1. Nb2Co2GaBi (#122), calculated at 300 K: DFT (r2SCAN) median free path (heat carriers) 62 nm, median speed (heat carriers) 2.7 km/s, median lifetime (heat carriers) 22 ps
2. Zr3TiN4 (#221): DFT (r2SCAN) (remark: the magnetic order is undecided) largest atomic moment 0.28 μB, magnetisation 0.00 T, size of the spin polarisation at Fermi level 0.00 %, lead of parallel spins over the best other order -2.5 meV per magnetic atom
3. RbAgPu2S4 (Cmcm): r2SCAN+rVV10 energy above hull 14 meV/atom, cohesive energy 4.64 eV/atom, density 6.63 g/cm³, formation energy with spin-orbit coupling -1.655 eV/atom
4. RhTeAt (#12): r2SCAN+rVV10 hole mass (at 8° from the normal to the bc plane) 0.61 m_e, hole mass (along b) 1.1 m_e, hole mass (at 8° from c) 1.7 m_e